First-principles data

ordered W0.75Mo0.25S0.5Te1.5 [Pm, No. 6] by vdW-DF-cx => cell volume (12 atoms) 283.7 Å³, volume per atom 23.64 Å³
Co1 Ge1 S1 [P21/c, No. 14] by r2SCAN => unit cell volume (Z = 4) 171.5 Å³
cubic GaP by LDA => unit cell volume (Z = 4) 157.7 Å³
Nd2Te3 [Pnma] by vdW-DF3-opt2 => volume of the conventional unit cell 640.8 Å³, number of atoms in the cell 20
K2NiF4-type Ba2PbO4 by PBE => cell volume (Z = 2) 259.0 Å³
Ru5Ni intermetallic [P-6m2, No. 187] by TPSS => unit cell volume (6 atoms) 78.70 Å³, volume per atom 13.12 Å³
lithium aluminum silicide (Li6Al2Si) [P-3m1, No. 164] by r2SCAN => volume of the conventional unit cell (Z = 1) 141.0 Å³, volume per atom 15.67 Å³
molybdenum sulfide (Mo2S3) [P21/m, No. 11] by RPBE => volume of the unit cell 172.1 Å³, number of atoms in the cell 10, volume per atom 17.21 Å³
Ni2SiO4 spinel by MACE-MPA-0 (machine-learned potential) => volume of the conventional unit cell 539.4 Å³, number of formula units Z 8
Pd5Sn3 intermetallic [Cmmm, No. 65] by r2SCAN => conventional cell volume (16 atoms) 274.1 Å³
ZnSiN2 [R-3m] by HSE06 => conventional cell volume (hexagonal axes) 102.0 Å³, number of atoms in the cell 12, volume per atom 8.503 Å³
O4 Si1 Zr1 [P2/c, No. 13] by PBE => unit cell volume 138.1 Å³, number of atoms in the cell 12, volume per atom 11.51 Å³